Simulation summary

At the GGA-PBEsol level, ZnInPO (Pmc21, no. 26) shows a unit-cell volume (Z = 2) of 140.7 Å³.
At the r²SCAN0 level, SrPtO3 (Imma) shows a conventional cell volume (Z = 4) of 242.7 Å³ and a volume per atom of 12.13 Å³.
At the GGA-PBEsol level, InGaAsSb (Pmm2) shows a unit cell volume of 227.0 Å³ and a number of formula units Z of 2.
At the r²SCAN+rVV10 level, TiWO2(PO4)2 (Pc, no. 7) shows a cell volume of 372.1 Å³ and a number of atoms in the cell of 28.
According to N12, HgCu2Bi (Pmmn, no. 59) has a volume of the unit cell of 157.5 Å³, a number of formula units Z of 2 and a volume per atom of 19.69 Å³.
At the PET-MAD-S 1.6 (machine-learned potential) level, RhPtAl2 (P4/mmm, no. 123) shows a unit-cell volume of 55.51 Å³ and a number of atoms in the cell of 4.
At the PET-OMat-S (machine-learned potential) level, CsUAuTe3 (Cmcm) shows a unit-cell volume of 885.2 Å³, a number of formula units Z of 4 and a volume per atom of 36.89 Å³.
According to PBE+D3(BJ), antifluorite disodium selenide (Fm-3m, no. 225) has a volume of the unit cell of 300.5 Å³, a number of formula units Z of 4 and a volume per atom of 25.04 Å³.
At the GGA-PBEsol level, Cr3FeCo4 (Fmm2, no. 42) shows a conventional cell volume (Z = 4) of 330.8 Å³.
At the EAM (force field) level, ZrFeCo4 (F-43m, no. 216) shows a volume of the unit cell (Z = 4) of 301.3 Å³.
According to HSE, caesium lead fluoride (CsPbF3) (R-3, no. 148) has a cell volume V (hexagonal axes, Z = 6) of 751.8 Å³.
According to GGA-PBEsol, cubic trilithium bismuthide has a unit cell volume of 297.3 Å³ and a number of atoms in the cell of 16.
At the r²SCAN level, TaV2Pt (Ama2, no. 40) shows a cell volume V of 241.3 Å³ and a number of atoms in the cell of 16.
At the r²SCAN-L level, Mg2SSe (R-3m) shows a cell volume (hexagonal axes, 12 atoms) of 224.5 Å³.
According to MACE-MPA-0 (machine-learned potential), Ba2DySbS6 (Fm-3m, no. 225) has a unit cell volume of 1073 Å³ and a number of atoms in the cell of 40.
According to r²SCAN+rVV10, CaZn2P2 (P-3m1) has a cell volume (Z = 1) of 93.90 Å³.
At the GGA-PBE level, ScGa2Al2N5 (Cm) shows a volume of the unit cell of 192.7 Å³ and a number of formula units Z of 2.
At the r²SCAN level, In3AlP4 (R3m, no. 160) shows a unit cell volume (hexagonal axes) of 585.2 Å³ and a number of formula units Z of 3.
At the HSE level, NaO2F2 (C2/m, no. 12) shows a conventional cell volume (10 atoms) of 129.9 Å³ and a volume per atom of 12.99 Å³.
At the PET-OMat-S (machine-learned potential) level, Ta2VO6 (Cmmm) shows a volume of the conventional unit cell (Z = 4) of 431.3 Å³.
At the r²SCAN level, Fe3Ir4Al (P4/mmm) shows a conventional cell volume of 107.6 Å³ and a number of atoms in the cell of 8.
At the r²SCAN+rVV10 level, CsMgFeTe3 (Cmcm) shows a unit cell volume (24 atoms) of 810.7 Å³.
According to GGA-PBEsol, Sc2GaZr3N6 (C2/m, no. 12) has a unit cell volume of 271.4 Å³ and a number of formula units Z of 2.
According to PET-OMat-S (machine-learned potential), Pd6CuAuIn2 (P-1, no. 2) has a volume of the unit cell of 324.3 Å³ and a number of formula units Z of 2.